First-principles data

We ran DFT-r2SCAN on Sr3Ag2Au4 (#12) and found that its energy above hull is 8 meV/atom, its cohesive energy is 3.40 eV/atom, its states at Fermi level is 0.31 per eV per atom, its unenhanced Sommerfeld coefficient is 6.57 mJ/(mol K²), its density is 9.19 g/cm³ and its formation energy with spin-orbit coupling is -0.634 eV/atom.
When Bi13O20 (#197) is calculated with DFT-r2SCAN, the isochoric heat capacity (50 K) is 234 J/(mol K), the isochoric heat capacity (100 K) is 412 J/(mol K), the isochoric heat capacity (200 K) is 614 J/(mol K), the isochoric heat capacity (298 K) is 706 J/(mol K), the isochoric heat capacity (600 K) is 789 J/(mol K) and the isochoric heat capacity (1000 K) is 808 J/(mol K).
When YPd2As2 (#164) is calculated with PBEsol+DMFT, the electronic heat capacity coefficient γ is 6.940 mJ/(mol K²).
When Sr2SnGeSe5 (#36) is calculated with r2SCAN+rVV10, the energy above hull is 25 meV/atom, the cohesive energy is 4.03 eV/atom, the states at Fermi level is 0.17 per eV per atom, the unenhanced Sommerfeld coefficient is 3.51 mJ/(mol K²), the density is 5.15 g/cm³ and the formation energy with spin-orbit coupling is -1.255 eV/atom.